Computed values

Within PBEsol, Ga₂PSb (P3m1) is found to have a unit cell volume of 96.56 Å³ and a number of formula units Z of 1.

Within r²SCAN, HfZr₂SiC₄ (P3m1) is found to have a unit cell volume (8 atoms) of 118.6 Å³.